Computed values

InN by PBE+D3(BJ) => volume of the unit cell (Z = 2) 64.69 Å³
GaO$_{3}$Sc (space group Cm, No. 8) by PET-OMAD-S+D3(BJ) (machine-learned potential) => volume of the unit cell 218.2 Å³, number of formula units Z 4